Within DFT (r2SCAN), Ca2SeS (R-3m) is found to have a cell volume (hexagonal axes) of 294.5 Å³ and a number of formula units Z of 3. Within HSE06+D3, Be3I4Br2 (I-42d) is found to have a cell volume (36 atoms) of 1011 Å³.